First-principles data

DFT-r2SCAN gives Cu7Ag [Pmmm] an ε2^inter(3 eV) of 6.6 and an ε2^inter(5 eV) of 6.4.

DFT-r2SCAN predicts that monoclinic Sc3PTe2 [C2/m, No. 12] has an ε2^inter(3 eV) of 7.7 and an ε2^inter(5 eV) of 9.4.

DFT-r2SCAN gives cubic SrCa3Rh [Pm-3m, No. 221] an ε2^inter(3 eV) of 5.4 and an ε2^inter(5 eV) of 1.9.

DFT-r2SCAN predicts that Y3AgGa12 [P4/mmm] has an ε2^inter(3 eV) of 15 and an ε2^inter(5 eV) of 5.6.

DFT-r2SCAN predicts that orthorhombic ScNi5 [Cmmm, No. 65] has an ε2^inter(3 eV) of 17 and an ε2^inter(5 eV) of 9.4.

DFT-r2SCAN gives BaAl2 [P6/mmm] an ε2^inter(0.5 eV) of 30, an ε2^inter(0.75 eV) of 23, an ε2^inter(1 eV) of 28, an ε2^inter(1.25 eV) of 17, an ε2^inter(1.5 eV) of 11 and an ε2^inter(2 eV) of 4.4.

DFT-r2SCAN predicts that monoclinic Pd2CuAu2 [C2/m, No. 12] has an ε2^inter(3 eV) of 10 and an ε2^inter(5 eV) of 5.2.

DFT-r2SCAN gives monoclinic SrMgAu11 [C2/m, No. 12] an ε2^inter(0.5 eV) of 76, an ε2^inter(0.75 eV) of 53, an ε2^inter(1 eV) of 47, an ε2^inter(1.25 eV) of 37, an ε2^inter(1.5 eV) of 25 and an ε2^inter(2 eV) of 12.

DFT-r2SCAN gives Ni3Zn2Ga [P4/mmm] an ε2^inter(3 eV) of 7.3 and an ε2^inter(5 eV) of 8.5.

DFT-r2SCAN predicts that orthorhombic Ti3Au2Ga3 [Immm, No. 71] has an ε2^inter(3 eV) of 17 and an ε2^inter(5 eV) of 13.

DFT-r2SCAN predicts that NiRu2B2 [P4/mbm] has an ε2^inter(3 eV) of 13 and an ε2^inter(5 eV) of 9.7.

DFT-r2SCAN gives La2Pd4Zn3Ga [P-4m2] an ε2^inter(3 eV) of 8.0 and an ε2^inter(5 eV) of 4.6.

DFT-r2SCAN predicts that tetragonal YPd4Si2 [P4_2/mnm, No. 136] has an ε2^inter(3 eV) of 9.1 and an ε2^inter(5 eV) of 6.9.

DFT-r2SCAN predicts that rhombohedral AuInGa2 [R3m, No. 160] has an ε2^inter(0.5 eV) of 69, an ε2^inter(0.75 eV) of 54, an ε2^inter(1 eV) of 62, an ε2^inter(1.25 eV) of 49, an ε2^inter(1.5 eV) of 37 and an ε2^inter(2 eV) of 18.

DFT-r2SCAN predicts that hexagonal Mn3Cu4Ge2 [P-62m, No. 189] has an ε2^inter(3 eV) of 11 and an ε2^inter(5 eV) of 11.

DFT-r2SCAN predicts that orthorhombic ordered Mg0.25Zn0.75 [Pmmn, No. 59] has an ε2^inter(0.5 eV) of 71, an ε2^inter(0.75 eV) of 68, an ε2^inter(1 eV) of 42, an ε2^inter(1.25 eV) of 35, an ε2^inter(1.5 eV) of 37 and an ε2^inter(2 eV) of 36.

DFT-r2SCAN predicts that tetragonal Nb2CoB2 [P4/mbm, No. 127] has an ε2^inter(0.5 eV) of 45, an ε2^inter(0.75 eV) of 32, an ε2^inter(1 eV) of 26, an ε2^inter(1.25 eV) of 23, an ε2^inter(1.5 eV) of 27 and an ε2^inter(2 eV) of 23.

r2SCAN+rVV10 gives monoclinic La6SiAs2Se3 [C2/m, No. 12] an ε2^inter(3 eV) of 7.3 and an ε2^inter(5 eV) of 7.8.

DFT-r2SCAN gives rhombohedral Hf3O [R-3c, No. 167] an ε2^inter(0.5 eV) of 36, an ε2^inter(0.75 eV) of 31, an ε2^inter(1 eV) of 32, an ε2^inter(1.25 eV) of 28, an ε2^inter(1.5 eV) of 26 and an ε2^inter(2 eV) of 17.

DFT-r2SCAN gives Cu6SnGe [P-6m2] an ε2^inter(3 eV) of 13 and an ε2^inter(5 eV) of 7.7.

DFT-r2SCAN predicts that LaNiB4 [I4/mmm] has an ε2^inter(3 eV) of 13 and an ε2^inter(5 eV) of 7.5.

DFT-r2SCAN gives monoclinic MoNiB2 [P2_1/m, No. 11] an ε2^inter(3 eV) of 21 and an ε2^inter(5 eV) of 11.

DFT-r2SCAN gives tetragonal YThPd6 [P4/mmm, No. 123] an ε2^inter(3 eV) of 25 and an ε2^inter(5 eV) of 11.

DFT-r2SCAN predicts that TiNbGe2Sb2 [P4mm] has an ε2^inter(0.5 eV) of 20, an ε2^inter(0.75 eV) of 20, an ε2^inter(1 eV) of 18, an ε2^inter(1.25 eV) of 12, an ε2^inter(1.5 eV) of 14 and an ε2^inter(2 eV) of 21.

DFT-r2SCAN gives cubic CrMn2Zn [Fm-3m, No. 225] an ε2^inter(0.5 eV) of 42, an ε2^inter(0.75 eV) of 36, an ε2^inter(1 eV) of 31, an ε2^inter(1.25 eV) of 26, an ε2^inter(1.5 eV) of 15 and an ε2^inter(2 eV) of 6.4.

DFT-r2SCAN predicts that tetragonal NbPt6Zn [P4/mmm, No. 123] has an ε2^inter(0.5 eV) of 17, an ε2^inter(0.75 eV) of 32, an ε2^inter(1 eV) of 50, an ε2^inter(1.25 eV) of 55, an ε2^inter(1.5 eV) of 40 and an ε2^inter(2 eV) of 32.

r2SCAN+rVV10 gives orthorhombic La3P2Te [Immm, No. 71] an ε2^inter(3 eV) of 7.2 and an ε2^inter(5 eV) of 8.1.

DFT-r2SCAN predicts that PtAg4 [C2/m] has an ε2^inter(0.5 eV) of 52, an ε2^inter(0.75 eV) of 33, an ε2^inter(1 eV) of 15, an ε2^inter(1.25 eV) of 13, an ε2^inter(1.5 eV) of 14 and an ε2^inter(2 eV) of 12.

DFT-r2SCAN gives MgNi2-type TaZn2 an ε2^inter(3 eV) of 13 and an ε2^inter(5 eV) of 8.8.

DFT-r2SCAN gives cubic NaEuCoH6 [F-43m, No. 216] an ε2^inter(3 eV) of 0.79 and an ε2^inter(5 eV) of 2.7.

DFT-r2SCAN predicts that tetragonal Ce2CoIn8 [P4/mmm, No. 123] has an ε2^inter(3 eV) of 13 and an ε2^inter(5 eV) of 7.8.

DFT-r2SCAN gives orthorhombic Ca3Au4Ga4 [Immm, No. 71] an ε2^inter(3 eV) of 11 and an ε2^inter(5 eV) of 5.8.